DFT results

Task: estimate the r²SCAN+U result for TiCaF$_5$ in C2/c.
Answer: mean on site force constant (Ca) 140 N/m, mean on site force constant (Ti) 377 N/m and mean on site force constant (F) 114 N/m

Q: What does r²SCAN give for NiBiSe in P2$_1$3?
A: The mean on site force constant (Bi) is 114 N/m, the mean on site force constant (Ni) is 101 N/m and the mean on site force constant (Se) is 106 N/m.

Task: estimate the r²SCAN result for pyrochlore Ru$_2$Gd$_2$O$_7$.
Answer: mean on site force constant (Gd) 195 N/m, mean on site force constant (Ru) 429 N/m and mean on site force constant (O) 193 N/m

Q: What does r²SCAN+rVV10 give for BiAuNa$_2$ in Cmcm?
A: The mean on site force constant (Na) is 26 N/m, the mean on site force constant (Au) is 71 N/m and the mean on site force constant (Bi) is 92 N/m.